Computed values

- sudovikovite (platinum diselenide): r2SCAN+rVV10 Pt 5d partial density of states at the Fermi level per eV per Pt atom 0.069, Se 4p partial density of states at the Fermi level per eV per Se atom 0.077
- monoclinic magnesium tungstate: BEEF-vdW heat of formation -2.46 eV/atom; vs observed: formation enthalpy = -1516 kJ/mol (298 K)
- D022 NbPd3 (I4/mmm, No. 139): r²SCAN Nb 4d partial density of states at the Fermi level per eV per Nb atom 1.06, Pd 4d partial density of states at the Fermi level per eV per Pd atom 0.16
- NiIn2TiO6 (R3): HSE calculated lowest direct bandgap 3.91 eV
- SrCuInS3 (P21/m, No. 11), La_{Sr}, in the growth limit that most favours this defect: r2SCAN with HSE06 band edges (remark: further charges may be stable) formation energy ΔE_f with the Fermi level at the center of the bandgap 0.44 eV
- InGa2TeSe2, sheet, uniaxial strain of +2% in the sheet plane, transverse to the shortest primitive vector: HSE06@PBE calculated smallest direct gap 1.756 eV
- LiAgP2 (Cc, No. 9): r2SCAN shifted to the HSE06 gap calculated absorption onset relative to the band gap 0.58 eV, E_onset (direct absorption, α = 10/μm) 1.58 eV, α_direct at λ = 589 nm 27 per μm, ideal solar cell efficiency for a 0.5 μm thick absorber with direct absorption only 10.0 %
- La5Sb3Br (P63/mcm, No. 193): r²SCAN superconducting T_c for a Coulomb pseudopotential of 0.10 0.22 K, superconducting T_c for a Coulomb pseudopotential of 0.16 0.00 K
- PtCu3 (I4/mmm): GGA-PBEsol density of states N(E) averaged over approximately E_F ± 0.2 eV 0.277 states/eV per atom, G_VRH 65.70 GPa, Hill-averaged Young's modulus 177.4 GPa, relative total energy (Pm-3m phase taken as zero) 3.14 meV atom⁻¹, Poisson's ratio ν_H in the Hill approximation 0.350, longitudinal sound speed in the polycrystalline material 4.687 km s⁻¹
- manganese tetraboride (Pnnm, No. 58): r2SCAN, harmonic highest phonon frequency calculated with r2SCAN 973 cm-1, r2SCAN frequency of the softest cell-doubling mode (imaginary shown as negative) 210 cm-1, ω_upper/ω_lower of the lowest phonon gap (r2SCAN, 1 if none) 1.16, volumetric lattice heat capacity C_V/V at 298 K from r2SCAN harmonic phonons 3.178 MJ/(m³·K)
- La2MgAl7 (P-4m2, No. 115): r²SCAN plasma frequency ω_p 3.98 eV, Fermi-surface rms average of v_F 4.75 ×10⁵ m/s, bulk resistivity × electron mean free path 16.2 ×10⁻¹⁶ Ω m², ħω_p,min 3.75 eV, plasma frequency along the direction where it is highest 4.41 eV, figure of merit ρλ along the optimal transport axis 12.9 ×10⁻¹⁶ Ω m²
- Hf2N2Se (Immm), (100) surface, 12.4 Å film: r²SCAN calculated band gap 1.01 eV
- Ba2CuOsO6 (I4/m, No. 87), -1.5% equibiaxial strain in (001): GGA-PBEsol strain along the (001) plane normal 3.150 %
- Sr2CaP4 (Fdd2, No. 43): r2SCAN+rVV10 c-axis hole effective mass 1.4 m_e, hole effective mass along b 1.8 m_e, hole effective mass along a 2.4 m_e
- OsBeSi (I4mm, No. 107): a learned potential, on a structure that the potential relaxed and DFT didn't mean atomic volume of the structure optimised with a machine-learned potential and not with DFT 11.22 A^3/atom, MLIP formation energy (MLIP-relaxed structure, no DFT relaxation) -0.475 eV/atom, ML-potential decomposition energy (negative if stable, structure relaxed by the potential and not by DFT) 6 meV atom⁻¹
- CuPSe (Pnma, No. 62): r²SCAN elastic modulus c44 38.5 GPa, elastic modulus c55 45.7 GPa, elastic modulus c66 20.4 GPa